Computed values

With DFT (r2SCAN), we obtain for Ti3Ir2In3 (space group P-62m) a Vzz(Ti) of 5.36 ×10²¹ V/m², an asymmetry parameter of the electric field gradient at Ti of 0.36, an absolute value of eQV_zz/h at the titanium nucleus of 32.0 MHz, a maximum titanium nuclear quadrupole resonance (NQR) frequency of 6.77 MHz, a Vzz(In) of -8.14 ×10²¹ V/m² and an asymmetry parameter of the electric field gradient at In of 0.46.

Calculations on CsInMo2O8 (space group P-3m1) (-1.2% uniaxial strain along [11-20]) with MACE-MPA-0 (machine-learned potential) yield an atomic volume of 22 Å3/atom.

Calculations on Mn2C (space group Pnnm, no. 58) with DFT-PBEsol yield an atomic volume of 9 Å3/atom.

Calculations on a two-dimensional structure of HgB2C8N8 (space group P-3m1, no. 164) (1 layer) with HSE06+D3 yield a theoretical energy band gap of 6.5 eV.

Calculations on FeTi3Sn2(PO4)6 (space group P1, no. 1) with r2SCAN+U and HSE06 yield a high-frequency dielectric constant of 3.47, a phonon contribution to the static permittivity of 9.16, a real part of the refractive index of 1.86, a Δn of 0.040, a reflectivity below the band gap of 0.091 and an electronic contribution to the polarizability of 50.9 Å³ per formula unit.

Calculations on LiCeO2 (space group P21/c, no. 14) with hybrid DFT (HSE06) yield a high-frequency dielectric constant of 4.08, a real part of the refractive index of 2.02, a Δn of 0.015, a reflectivity below the band gap of 0.114 and an electronic contribution to the polarizability of 6.14 Å³ per formula unit.

Calculations on the (10-1) surface of SrP7 (space group P21/c, no. 14) (terminated by Sr over P, from the bulk band edges) with DFT (r2SCAN) yield a CBM depth below vacuum of 2.9 eV.

With DFT (r2SCAN), we obtain for MgAl (space group Pmma) a density of states at the Fermi energy of 0.35 per eV per atom.